{"compound": "tetragonal Ga2SbP", "space_group": "No. 122", "system": "600 K", "method": "r²SCAN", "lattice thermal conductivity (κ_l) along [100] [W/(m K)]": 12, "κ_L along b [W/(m K)]": 12, "κ_L,c [W/(m K)]": 11}
{"compound": "tetragonal AgZn2BO4", "space_group": "No. 121", "system": "600 K", "method": "r²SCAN", "lattice thermal conductivity (κ_l) along [100] [W/(m K)]": 3.4, "κ_L along b [W/(m K)]": 3.4, "κ_L,c [W/(m K)]": 2.4}
{"compound": "tetragonal Ca3Ta2O8", "space_group": "No. 88", "system": "600 K", "method": "r²SCAN", "κ_ph [W/(m K)]": 1.5, "lattice thermal conductivity κ_pure of isotopically pure material [W/(m K)]": 1.5, "κ_L at 100 nm grain size [W/(m K)]": 1.4, "lattice thermal diffusivity [mm²/s]": 0.51, "isochoric heat capacity per unit volume [MJ/(m³ K)]": 2.93, "heat-capacity-weighted anharmonic linewidth (% of frequency)": 7.9}
{"compound": "monoclinic NdTm3S6", "space_group": "No. 11", "system": "300 K", "method": "r²SCAN", "κ_ph [W/(m K)]": 3.6, "lattice thermal conductivity κ_pure of isotopically pure material [W/(m K)]": 3.6, "κ_L at 100 nm grain size [W/(m K)]": 2.4, "lattice thermal diffusivity [mm²/s]": 2.1, "isochoric heat capacity per unit volume [MJ/(m³ K)]": 1.67, "heat-capacity-weighted anharmonic linewidth (% of frequency)": 1.7}
{"compound": "rhombohedral Rb2TiTeO6", "space_group": "No. 146", "system": "600 K", "method": "r²SCAN", "lattice thermal conductivity (κ_l) along [100] [W/(m K)]": 2.1, "κ_L along b [W/(m K)]": 2.1, "κ_L,c [W/(m K)]": 0.97}
{"compound": "tetragonal CaZr(AsO4)2", "space_group": "No. 119", "system": "600 K", "method": "r²SCAN", "κ_ph [W/(m K)]": 4.4, "lattice thermal conductivity κ_pure of isotopically pure material [W/(m K)]": 4.5, "κ_L at 100 nm grain size [W/(m K)]": 3.7, "lattice thermal diffusivity [mm²/s]": 1.5, "isochoric heat capacity per unit volume [MJ/(m³ K)]": 3.03, "heat-capacity-weighted anharmonic linewidth (% of frequency)": 3.6}
{"compound": "monoclinic Cr2VS4", "space_group": "No. 12", "system": "600 K", "method": "r²SCAN", "lattice thermal conductivity (κ_l) along [100] [W/(m K)]": 5.2, "κ_L along b [W/(m K)]": 7.6, "κ_L,c [W/(m K)]": 6.6}
{"compound": "monoclinic Ca2MnTiO6", "space_group": "No. 14", "system": "300 K", "method": "r2SCAN+U", "lattice thermal conductivity (κ_l) along [100] [W/(m K)]": 6.9, "κ_L along b [W/(m K)]": 6.8, "κ_L,c [W/(m K)]": 7.2}